KNaTe in Pnma by HSE06 => calculated smallest valence-to-conduction band separation at the same k-point 2.89 eV, calculated E_gap with SO coupling 2.67 eV, calculated lowest direct energy gap with spin–orbit effects 2.67 eV
quaternary Heusler TiFeCoAl, temperature: 300 by HSE06 => c-axis lattice thermal conductivity at 300 K from the Boltzmann transport equation with HSE06 91.26 W/mK
Nb2ReCoB3 in Cmcm by r2SCAN => formation enthalpy -0.60 eV atom⁻¹
Ca3Ga2As4 in Pnnm, hole carriers by HSE06+SOC => S (300 K, doping 1e+18 cm⁻³) 330 μV K⁻¹, S (300 K, doping 1e+19 cm⁻³) 157 μV K⁻¹, S (300 K, doping 1e+20 cm⁻³) 64 μV K⁻¹, S (300 K, doping 1e+21 cm⁻³) 31 μV K⁻¹
Zr2CoRu in P4/mmm by r2SCAN => saturation magnetisation μ_0M_s 0.19 T, spin polarization ratio at the Fermi level 52 %
SiBi4Te7 in P-3m1, biaxially strained by -1.5% in the (0001) plane by r²SCAN+rVV10 => strain-induced change in total energy 3.511 meV/atom, average in-plane stress (tensile positive) -1.139 GPa
hexagonal WC(10-10) deposited on CuAu-I-type MnPt(001) by r²SCAN+rVV10 => interface separation energy 4.76 J/m², closest atomic contact across the interface 2.07 Å, contact potential difference V_CPD 1.08 eV
Mg14ZnAlO16 in Pmmm by r2SCAN => bare conduction-electron plasma energy Ep 1.55 eV, minimum unscreened plasma energy over polarizations 0.24 eV, lowest plasmon energy 1.50 eV, interband threshold energy Eib 6.77 eV, transparency bandwidth above the plasmon resonance 5.27 eV, αs (opaque sample) 79 %